Simulation summary

Calculations on Tl₂HgS₂ (Pnnm) with DFT (r2SCAN) yield an atomic volume of 30.6 Å3/atom. Calculations on NaAlTe2 (I-42d) with DFT (PBEsol) (remark: without LO-TO splitting) yield a highest phonon wavenumber at q = 0 (without LO–TO splitting) of 331 1/cm. Calculations on BiZrTaO6 (P-31c) with DFT (r2SCAN) yield a high-frequency dielectric constant ε∞ of 5.27, a lattice contribution to the static dielectric constant of 105, a refr. index of 2.30, a linear birefringence of 0.105, a normal-incidence reflectance below the band gap of 0.154 and an electronic dipole polarizability of 17.4 Å³ per formula unit. With r²SCAN+rVV10 with HSE06 band edges, we obtain for zinc silicon arsenide (110) on an InGaP₂(100) [zincblende (110)] substrate (remark: not checked against measurements) a valence-band edge of ZnSiAs₂ above that of InGaP₂ of 0.24 eV and a conduction-band edge of ZnSiAs₂ above that of InGaP₂ of 0.16 eV. Calculations on the Clᵢ defect in c-Si with hybrid DFT (HSE06) (remark: shallow levels aren't counted) yield a highest thermodynamically stable charge state of 1 e and a most negative stable charge state of 0 e. With G0W0 from r²SCAN, we obtain for Ba₂IrB (Cmcm) (start: r²SCAN) a G0W0 quasiparticle lifetime of electrons 2 eV above the Fermi level of 2.4 fs, a single-shot GW inelastic MFP of excited electrons at 2 eV of 0.8 nm, a τh at 2 eV (G₀W₀) of 6.0 fs, a hole IMFP at 2 eV (G0W0) of 1.0 nm and a single-shot GW inelastic MFP of excited electrons at 5 eV of 0.3 nm. Calculations on Y on Sr's site in Sr2Sn (Pnma) (site 4c at 0.15 0.25 0.57, in the growth that favours it most) with r²SCAN with HSE06 band edges yield a formation energy E_f of the defect with charge +1 for a Fermi level at the top of the valence band of -0.26 eV and a formation energy E_f of the defect with charge 0 for a Fermi level at the top of the valence band of 0.32 eV. Calculations on Ca2Zn2Al (C2/m) with DFT (r2SCAN) yield a ⟨V_Bader⟩(Ca) of 15.9 Å^3, a ⟨V_Bader⟩(Zn) of 31.5 Å^3 and a ⟨V_Bader⟩(Al) of 22.1 Å^3.